Calculated properties

| formula | space group | method | remark | total spin moment [μB per formula unit] |
|---|---|---|---|---|
| Mo3MnRu2 | P4/mmm | r2SCAN+rVV10 | another spin order may be lower | 2.93 |
| hexagonal C2 Hf1 W1 | P63/mmc | r2SCAN | - | 0.00 |
| orthorhombic As1 Ga1 Si1 | Pmn21 | r2SCAN | - | 0.00 |
| orthorhombic Hg1 Pt1 Y1 | Pnma | r2SCAN | - | 0.00 |
| tetragonal Co1 Cu2 O4 Pb1 | P4/mmm | HSE06 | doubtful: the cells may be in different spin or electronic states, so their differences needn't come from the stated change; another spin order may be lower | 2.16 |
| tetragonal Mn1 Ni4 | I4/m | r2SCAN | - | 6.47 |
| Al5Rh3O12 | R3 | r2SCAN | - | 0.00 |
| trigonal Ni1 Te4 Zr2 | P-3m1 | r2SCAN+rVV10 | the magnetic order is undecided | 0.05 |
| AlB2-type ScB2 | P6/mmm | r2SCAN | - | 0.00 |
| Na3MgTaO5 | P-1 | r2SCAN+rVV10 | - | 0.00 |
| rhombohedral Hf1 In30 Mn1 O48 | R-3 | r2SCAN | the magnetic order is undecided | 4.73 |
| triclinic Rb1 Se2 V1 | P-1 | r2SCAN+rVV10 | - | 0.00 |
| cubic Fe4 Pd1 Zr1 | F-43m | r2SCAN | - | 9.53 |
| gamma′-Ni3Ga | - | AM05 | - | 0.74 |
| Ca3Y2Te3Se2 | R3m | r2SCAN+rVV10 | - | 0.00 |
| monoclinic Hg2 S3 Te1 Zn2 | C2 | r2SCAN+rVV10 | - | 0.00 |
| PaV2Si2C | P4/mmm | PBEsol | - | 0.00 |
| monoclinic Ca16 O32 Os1 Si7 | Cm | r2SCAN | - | 4.00 |
| Fe2Co2Ni3 | C2/m | r2SCAN | - | 11.50 |
| rhombohedral Mg3 O6 Ru1 | R-3 | r2SCAN | - | 2.0 |
| ZnFe2Mo2O10 | P3m1 | r2SCAN+U | - | 0.00 |
| rhombohedral Ba1 Be2 Ir1 | R-3m | r2SCAN | - | 0.00 |
| HfVSi | P-62m | WC | another spin order may be lower | 0.66 |
| orthorhombic NaF (sodium fluoride) | Cmmm | r2SCAN | - | 0.00 |
| BaCu3GeO | I4/mmm | r2SCAN+rVV10 | - | 0.00 |
| orthorhombic Ni1 Sr1 | Cmcm | r2SCAN | - | 0.00 |
| ThCr2Si2-type LaNi2As2 | - | r2SCAN | - | 0.00 |
| double perovskite Ba2NiMoO6 | - | PBEsol | not the ground state | 2.0 |
| Mn2Ir4ZnGa | P4/mmm | r2SCAN | - | 0.00 |
| tetragonal Hf1 Mg1 N2 | I41/amd | HSE06 | - | 0.00 |
| GdNiO3 | Pnma | r2SCAN | the magnetic order is undecided | 8.0 |
| monoclinic Cu2 S2 Se2 Sn1 Zn1 | C2 | r2SCAN | - | 0.00 |